{"formula": "Cr3PtN", "sg": "Pm-3m", "xc": "PBEsol", "unit-cell volume [Å³]": 54.36, "number of atoms in the cell": 5}
{"formula": "BeCd3TeS3", "sg": "R3m", "xc": "r2SCAN+D4", "unit-cell volume (hexagonal axes) [Å³]": 578.4, "number of atoms in the cell": 24}
{"formula": "FeC4O4", "sg": "Ibam", "xc": "rev-vdW-DF2", "unit-cell volume (36 atoms) [Å³]": 505.6}
{"formula": "In4SrGe3", "sg": "P4/mmm", "xc": "revTPSS", "unit-cell volume [Å³]": 198.0, "number of atoms in the cell": 8}
{"formula": "Ti2PbSrO6", "sg": "I-42m", "xc": "PBE", "unit-cell volume (Z = 2) [Å³]": 247.3}
{"formula": "Sn3PdSr", "sg": "I4mm", "xc": "PBEsol", "unit-cell volume (Z = 2) [Å³]": 257.2, "volume per atom [Å³]": 25.72}
{"formula": "Al5P4Sb", "sg": "Cm", "xc": "r2SCAN", "unit-cell volume [Å³]": 441.6, "number of formula units Z": 2}
{"formula": "HfAuAl", "sg": "F-43m", "xc": "PET-OMAD-S (machine-learned potential)", "unit-cell volume (12 atoms) [Å³]": 240.9}
{"formula": "Mo4NbW", "sg": "P-3m1", "xc": "HSEsol", "unit-cell volume (6 atoms) [Å³]": 93.30}
{"formula": "Sn2AuPd9", "sg": "P4/mmm", "xc": "HISS", "unit-cell volume (Z = 1) [Å³]": 189.3}
{"formula": "Sn2CuAuPd4", "sg": "Amm2", "xc": "r2SCAN", "unit-cell volume [Å³]": 260.8, "number of atoms in the cell": 16, "volume per atom [Å³]": 16.30}
{"formula": "Re2YSiC", "sg": "Cmcm", "xc": "PET-MAD-S 1.6 (machine-learned potential)", "unit-cell volume (Z = 4) [Å³]": 309.5}
{"formula": "Y6CN2O3", "sg": "C2/m", "xc": "HSE06", "unit-cell volume [Å³]": 345.8, "number of atoms in the cell": 24}
{"formula": "MnNbBO5", "sg": "P-1", "xc": "r2SCAN+U", "unit-cell volume (16 atoms) [Å³]": 174.7}
{"formula": "Ni2ZrSc", "sg": "Fm-3m", "xc": "r2SCAN", "unit-cell volume [Å³]": 255.3, "number of atoms in the cell": 16, "volume per atom [Å³]": 15.96}
{"formula": "Al4In8P6Sb3As3", "sg": "Cm", "xc": "r2SCAN", "unit-cell volume [Å³]": 1282, "number of atoms in the cell": 48, "volume per atom [Å³]": 26.71}
{"formula": "InYBa3Sb4", "sg": "C2", "xc": "r2SCAN", "unit-cell volume [Å³]": 1457, "number of atoms in the cell": 36}
{"formula": "Hf2InC MAX phase", "sg": "P63/mmc", "xc": "r2SCAN", "unit-cell volume (8 atoms) [Å³]": 140.6, "volume per atom [Å³]": 17.58}
{"formula": "VTiO4", "sg": "Cm", "xc": "PBE", "unit-cell volume [Å³]": 284.7, "number of formula units Z": 4, "volume per atom [Å³]": 11.86}
{"formula": "CaTe3", "sg": "P4/mmm", "xc": "r2SCAN+rVV10", "unit-cell volume [Å³]": 129.1, "number of atoms in the cell": 4}
{"formula": "La2Be2SnO7", "sg": "P-421m", "xc": "r2SCAN", "unit-cell volume (24 atoms) [Å³]": 309.6}
{"formula": "InPd6V", "sg": "P4/mmm", "xc": "r2SCAN+D3(BJ)", "unit-cell volume (8 atoms) [Å³]": 119.6, "volume per atom [Å³]": 14.95}
{"formula": "PdMnLa2O6", "sg": "P2_1/c", "xc": "r2SCAN+U", "unit-cell volume (Z = 2) [Å³]": 252.8}
{"formula": "Sn2V3Ti3", "sg": "Pmm2", "xc": "r2SCAN", "unit-cell volume (Z = 1) [Å³]": 135.5, "volume per atom [Å³]": 16.94}
{"formula": "Nb2Hf5C6O2", "sg": "R-3m", "xc": "r2SCAN", "unit-cell volume (hexagonal axes) [Å³]": 544.5, "number of atoms in the cell": 45, "volume per atom [Å³]": 12.10}
{"formula": "ZnAg2Br2I2", "sg": "P1", "xc": "PBEsol", "unit-cell volume [Å³]": 218.5, "number of atoms in the cell": 7, "volume per atom [Å³]": 31.21}
{"formula": "AlIn2", "sg": "P-1", "xc": "r2SCAN", "unit-cell volume (72 atoms) [Å³]": 1668}
{"formula": "Pb4BeS5", "sg": "Immm", "xc": "r2SCAN", "unit-cell volume (20 atoms) [Å³]": 478.2}
{"formula": "Zn2ScGe", "sg": "P4/mmm", "xc": "r2SCAN", "unit-cell volume (Z = 1) [Å³]": 65.28}
{"formula": "CuNa2F5", "sg": "P4/m", "xc": "r2SCAN", "unit-cell volume (8 atoms) [Å³]": 116.1}
{"formula": "TiAlPbLaO6", "sg": "P4_2/mmc", "xc": "PBEsol", "unit-cell volume [Å³]": 228.1, "number of atoms in the cell": 20, "volume per atom [Å³]": 11.41}
{"formula": "NiCs2H4", "sg": "I4/mmm", "xc": "r2SCAN", "unit-cell volume [Å³]": 322.4, "number of atoms in the cell": 14, "volume per atom [Å³]": 23.03}